CoSi₂ in Fm3̄m, no. 225, Nb–vacancy pair moving on the Co sublattice, fluorite-type; r²SCAN; ΔEm for 3D migration: 2.67 eV; highest transition-state energy among solute hops: 2.01 eV
Li3CuO3 in P42/mnm; r²SCAN; static dielectric constant ε0: 13.8